Computed values

| formula | theory | remark | absolute thermoelectric power at 300 K [μV K⁻¹] |
|---|---|---|---|
| Ta51Ni49 metallic glass (at.%) | r2SCAN | a learned potential made the glass; not converged | 0.6 |